Simulation summary

Compound  Functional  Remark  Seebeck coefficient α (T = 300 K) [μV/K]
amorphous Ca70Zr20La10  DFT-r2SCAN  a learned potential made the glass; the alloy has partly unmixed; some cells are partly ordered; not converged  2.4
amorphous Zr54W28Al18  DFT-r2SCAN  a learned potential made the glass; not converged  2.1